First-principles data

formula, symmetry, method, remark, result
TlAgTe2, I-4m2, SCAN, -, volume of the unit cell 231.2 Å³; number of atoms in the cell 8; volume per atom 28.90 Å³
Ba2C3, C2/m, r2SCAN, -, volume of the unit cell (Z = 2) 206.8 Å³
Cs2C2O4(CO3), P21, r2SCAN, -, volume of the unit cell (Z = 2) 454.3 Å³
SrC2, Immm, r2SCAN, -, volume of the unit cell 117.5 Å³; number of atoms in the cell 6
Pb5S4Se, C2/m, HSE06, -, volume of the unit cell 542.5 Å³; number of atoms in the cell 20
HfSi, Cmmm, PBEsol, -, volume of the unit cell 68.35 Å³; number of atoms in the cell 4
CaGa2, P63/mmc, PBEsol, -, volume of the unit cell (6 atoms) 123.9 Å³
HfZrC2, R-3m, SevenNet-l3i5 (machine-learned potential), -, "volume of the unit cell (hexagonal axes, 12 atoms) 154.8 Å³"
wurtzite CuBr, -, MACE-MPA-0 (machine-learned potential), -, volume of the unit cell 95.22 Å³; number of formula units Z 2; volume per atom 23.80 Å³
Cs2MnCl6, Fm-3m, r2SCAN+U+rVV10, -, volume of the unit cell (36 atoms) 1030 Å³; volume per atom 28.60 Å³
tetragonal SiS2, I-42d, LDA, -, volume of the unit cell (12 atoms) 245.1 Å³; volume per atom 20.43 Å³
NbWO4, P-421m, PBEsol, -, volume of the unit cell 136.5 Å³; number of formula units Z 2
Rb2PtBr5, I4/mmm, r2SCAN, -, volume of the unit cell 1153 Å³; number of formula units Z 4; volume per atom 36.02 Å³
Ge5Si9, R3m, MACE-MPA-0 (machine-learned potential), -, "volume of the unit cell (hexagonal axes, 42 atoms) 896.2 Å³; volume per atom 21.34 Å³"
SrNiPdP2, I-4m2, r2SCAN, -, volume of the unit cell (10 atoms) 165.2 Å³; volume per atom 16.52 Å³
WMo2, P-3m1, r2SCAN, -, volume of the unit cell 47.18 Å³; number of atoms in the cell 3
Ta4MoS10, Cm, r2SCAN+rVV10, -, volume of the unit cell (Z = 2) 577.5 Å³
ZrPtSe2Te2, P3m1, rVV10, -, volume of the unit cell 159.4 Å³; number of formula units Z 1
K2HgTe2, C2/m, MACE-MPA-0+D3(BJ) (machine-learned potential), -, volume of the unit cell (Z = 2) 419.7 Å³
Y6FeSb2, P-62m, PBEsol, -, volume of the unit cell 232.8 Å³; number of atoms in the cell 9
CsH2PO4, P21/m, PBE+D3, -, volume of the unit cell (Z = 2) 234.7 Å³
BaCaFeNbO6, F-43m, PBE, not the ground state, volume of the unit cell 522.1 Å³; number of atoms in the cell 40; volume per atom 13.05 Å³
ZnAg3, Cmmm, PET-MAD-S 1.6 (machine-learned potential), -, volume of the unit cell (8 atoms) 132.7 Å³; volume per atom 16.58 Å³
C8H24N2O4S, P42/nmc, r2SCAN+rVV10, -, volume of the unit cell 592.0 Å³; number of atoms in the cell 78
K3NbO8, I-42m, SevenNet-0 (machine-learned potential), -, volume of the unit cell (Z = 2) 390.4 Å³
YScAlN3, P3m1, PBE, -, volume of the unit cell 69.33 Å³; number of atoms in the cell 6
KSiH3, P21/m, r2SCAN, -, volume of the unit cell (10 atoms) 160.3 Å³
Mo6RuNi, Pm-3, PET-OMat-S (machine-learned potential), -, volume of the unit cell 119.6 Å³; number of atoms in the cell 8
Hg2InF8, C2/m, r2SCAN+rVV10, -, volume of the unit cell (Z = 2) 324.3 Å³; volume per atom 14.74 Å³
Co5PdFe2, R3m, SevenNet-l3i5 (machine-learned potential), -, "volume of the unit cell (hexagonal axes, 24 atoms) 282.9 Å³"
EuB8O7N4, P1, r2SCAN, -, volume of the unit cell 210.2 Å³; number of atoms in the cell 20
Pd6Ni, C2/m, PBEsol, -, volume of the unit cell 197.0 Å³; number of atoms in the cell 14